Al3PSb2 (P3m1) (uniaxially strained by +0.8% along [0001]) was studied in DFT-HSE06, where its calculated minimum direct band gap equals 0.907 eV.
Within DFT-r2SCAN, a neutral S vacancy in FeNb4S8 (P63/mmc) (site 4f at 1/3 2/3 0.12, S-rich) is found to have a formation energy before geometry optimization of 3.45 eV and a change in total magnetization of 1.7 μB.
La4FeIr5 (C2) was studied in DFT-r2SCAN, where its K_0 equals 113 GPa.
Within DFT-r2SCAN, Ra4Hf3O10(001) (I4/mmm) is found to have a surface IP of 3.60 eV.
Within DFT-r2SCAN, LaY2S4 (Cmcm) is found to have a ρλ figure of merit along the worst transport axis of 139 ×10⁻¹⁶ Ω m².
Li3Sc2NpS6 (C2/m) was studied in DFT-r2SCAN, where its splitting between the top valence band and the next same-spin band equals 0.03 eV.
RbHgClF2 (P4/mmm) was studied in DFT-r2SCAN, where its occupation n_4p per Rb atom equals 6.0, its band center ε_4p − E_VBM of occupied Rb states equals -9.35 eV, its occupation n_5d per Hg atom equals 9.9, its band center ε_5d − E_VBM of occupied Hg states equals -5.01 eV, its occupation n_3p per Cl atom equals 5.7 and its band center ε_3p − E_VBM of occupied Cl states equals -2.47 eV.
Within r2SCAN with HSE06 band edges, a Cu-on-Zn substitution (CuZn) in 6H-ZnS (P63mc) (2b site (1/3, 2/3, 0.83)) (remark: further charges may be stable) is found to have a no-phonon line energy for electron trapping by the defect in charge state 0 of 2.23 eV, a reorganization energy for electron capture by the q = 0 defect of 0.23 eV, a mean energy of the phonons coupled to electron capture by a center of charge 0 of 32 meV, a lower-bound Huang-Rhys factor for capture of an electron by the defect with charge 0 of 7.2, a classical barrier for nonradiative electron capture in the 0 charge state of 4.31 eV and an emission maximum assuming radiative electron capture by a center of charge 0 of 2.00 eV.
Within r2SCAN+rVV10, RbLaIn2Cl6 (R3) is found to have an electron density-of-states effective mass of 15 m0, an effective density of states in the conduction band at 300 K of 1.5e+21 cm^-3, a ΔE to next CB of 0.04 eV, a valence-band hole effective mass of 4.2 m0, a DOS effective mass m*_DOS (holes) of 4.4 m0 and an effective density of states for holes at T = 300 K of 2.3e+20 cm^-3.
Rb2Zn(CO3)2 (C2/m) was studied in r2SCAN shifted to the HSE06 gap, where its energy at which direct absorption first reaches 1 per micrometre equals 5.49 eV, its calculated excess of the optical onset over the energy gap equals 0.66 eV, its energy at which direct absorption first reaches 10 per micrometre equals 6.97 eV, its direct-transition absorption coefficient α(589 nm) equals 0.00 per μm and its ideal PCE at 0.5 μm absorber thickness (direct transitions only) equals 0.0 %.
Hole-type charge carriers in Bi3NbO7 (P-1) was studied in r2SCAN + spin-orbit coupling, where its Seebeck coefficient α for a doping density of 1e+18/cm³ at 900 K equals 735 uV/K, its Seebeck coefficient α for a doping density of 1e+19/cm³ at 900 K equals 537 uV/K, its Seebeck coefficient α for a doping density of 1e+20/cm³ at 900 K equals 340 uV/K and its Seebeck coefficient α for a doping density of 1e+21/cm³ at 900 K equals 149 uV/K.
K2Cr2TiS6 (C2/m) was studied in DFT-r2SCAN, where its modulus of the chromium nuclear quadrupole coupling e²Qq/h equals 2.25 MHz, its highest NQR transition frequency for Cr equals 1.20 MHz, its zz component of the Ti electric-field-gradient tensor in its principal axis system equals -0.29 ×10²¹ V/m², its EFG asymmetry (Ti) equals 0.21, its modulus of the titanium nuclear quadrupole coupling e²Qq/h equals 1.76 MHz and its highest NQR transition frequency for Ti equals 0.375 MHz.
Y4Rh2IrCu (P4/mmm) was studied in DFT-r2SCAN, where its zz component of the Y electric-field-gradient tensor in its principal axis system equals -3.27 ×10²¹ V/m², its EFG asymmetry (Y) equals 0.50, its zz component of the Cu electric-field-gradient tensor in its principal axis system equals -0.20 ×10²¹ V/m², its EFG asymmetry (Cu) equals 0.00, its modulus of the copper nuclear quadrupole coupling e²Qq/h equals 1.08 MHz and its highest NQR transition frequency for Cu equals 0.540 MHz.
CaZnP (C2/m) (uniaxially strained by +2% along [010]) was studied in PET-MAD-S 1.6+D3(BJ) (machine-learned potential), where its lowest zone-center optical phonon frequency (negative if imaginary) equals 107.5 cm⁻¹.
NaZn2InTe4 (I-42m) was studied in AMSET without the carriers' screening of phonons (r2SCAN's bands fitted to HSE06's, with spin-orbit coupling), where its POP share of the total hole scattering rate at 600 K (pure crystal) equals 96 %, its p-type power factor anisotropy at 600 K (AMSET, best-axis peak over worst-axis value at the same doping) equals 1.0, its maximum p-type power factor along the best axis at 600 K from AMSET equals 9.8 μW/(cm K²), its σ (p = 10¹⁹ cm⁻³, 600 K, AMSET) equals 21 S/cm and its μ_p from AMSET at 600 K and 10¹⁹ holes/cm³ equals 13 cm2/V·s.
Sc2CuO4 (P4/ncc) was studied in DFT-r2SCAN (remark: not the ground state), where its maximum site-projected spin moment equals 0.601 μB.